DFT results

At the DFT (r2SCAN) level, Sm2As4O9 (P-1, no. 2) shows an elastic constant (C45) of -0.1 GPa, an elastic constant (C46) of 4.4 GPa and an elastic constant (C56) of -3.9 GPa.

According to DFT (r2SCAN), SrCu2SiTe4 (I222) has a reflectance at 589 nm of 31.03 %, a refractive index at 589 nm of 3.432, an extinction coefficient at 589 nm of 0.512, a refractive index at 193 nm of 1.534 and an extinction coefficient at 193 nm of 2.122.

At the r2SCAN+rVV10 level, AlAtBr6 (P2_1, no. 4) shows a field gradient Vzz (Al) of -1.68 ×10²¹ V/m², a field gradient's asymmetry (Al) of 0.73, a quadrupole coupling size (Al) of 5.97 MHz, a highest NQR line (Al) of 1.65 MHz, a field gradient Vzz (At) of -357 ×10²¹ V/m² and a field gradient's asymmetry (At) of 0.07.

According to DD-RSH-CAM, ordered ZnSe0.375Te0.625 (P3m1, no. 156) has a calculated smallest direct gap of 1.879 eV.